Calculated properties

| formula | space group | theory | remark | result |
|---|---|---|---|---|
| MgMn2PbO6 | R3 | MACE-MPA-0 (machine-learned potential) | doubtful: this method may have relaxed the cell to another structure than the given one | unit cell volume (hexagonal axes) 346.1 Å³; number of formula units Z 3; volume per atom 11.54 Å³ |
| monoclinic TiMo₅ | #12 | r2SCAN+D4 | - | unit cell volume (12 atoms) 186.0 Å³ |
| monoclinic BePbSn₂Te₄ | #10 | PET-OMAD-S (machine-learned potential) | - | unit cell volume 226.7 Å³; number of atoms in the cell 8 |
| cubic CeLaCu₄ | #216 | DFT (PBEsol) | - | unit cell volume (Z = 4) 407.2 Å³ |